Calculated properties

Au3Ba2Sn in #25 / r²SCAN+rVV10 / cell volume V: 172.0 Å³ / number of atoms in the cell: 6
Co3MnSi4 in #146 / r²SCAN / cell volume V (hexagonal axes): 258.7 Å³ / number of formula units Z: 3
Ca4GeO8Sr2 in #139 / SevenNet-0+D3(BJ) (machine-learned potential) / cell volume V (30 atoms): 447.9 Å³
γ-GaSe in R3m / rev-vdW-DF2 / cell volume V (hexagonal axes): 300.2 Å³ / number of atoms in the cell: 12
In4SSeTe2 in #160 / r²SCAN+D4 / cell volume V (hexagonal axes): 768.0 Å³ / number of formula units Z: 3
Nd2NiO4 in #139 / GGA-PBE / cell volume V: 182.5 Å³ / number of atoms in the cell: 14
PSbSr in #129 / DFT-LDA / cell volume V (Z = 2): 163.2 Å³
BiAl2Se4 in P4/nnc / HSEsol / cell volume V (28 atoms): 745.1 Å³
CaGe2Cl4 in P-3m1 / HSEsol / cell volume V (7 atoms): 207.3 Å³
Au5Cu3 in #38 / r²SCAN / cell volume V: 247.5 Å³ / number of atoms in the cell: 16
CrNiAs in P-62m / GGA-PBE / cell volume V: 121.2 Å³ / number of atoms in the cell: 9
HfNiY in #129 / GGA-PBEsol / cell volume V (Z = 2): 125.4 Å³
Ga4Ir3RuY2 in #115 / r²SCAN / cell volume V: 180.4 Å³ / number of atoms in the cell: 10
AgO8P3 in #12 / HSE / cell volume V (24 atoms): 303.2 Å³ / volume per atom: 12.63 Å³
NaLaS2 (sodium lanthanum sulfide) in #166 / GGA-PBEsol / cell volume V (hexagonal axes): 297.6 Å³ / number of atoms in the cell: 12
BaPbW2O8 in I-4 / rSCAN / cell volume V (Z = 2): 377.2 Å³